First-principles data

Formula & Symmetry & Method & Energy above hull (E$_{hull}$) [meV per atom] & Cohesion energy [eV per atom] & Electronic density of states at the Fermi level N(E$_{F}$) [per eV per atom] & Unenhanced Sommerfeld coefficient γ [mJ/(mol K²)] & Mass per unit volume [g cm⁻³] & E$_{form}$ (SOC) [eV per atom] \\
\hline
KNaPo$_{5}$ & Cm, monoclinic & r2SCAN+rVV10 & 64 & 2.48 & 0.11 & 1.82 & 6.87 & -0.379 \\